First-principles data

BaSrTi2O6 (R3m), neutral Ti vacancy (site 2 of 2), 30-atom cell by DFT (r2SCAN) => calculated widest gap near the Fermi level 0.887 eV, calculated gap between filled and empty levels 0.367 eV; vs measured: Ba0.5Sr0.5TiO3 (alloy, Pm-3m): optical gap 3.2 eV (film, spin-coated at 8000 rpm on Si(100), annealed 850 C, reflectance Tauc plot)
Nd₂ZnGa (Fm-3m) by DFT (r2SCAN) => shear modulus 31.3 GPa, Young's modulus 79.8 GPa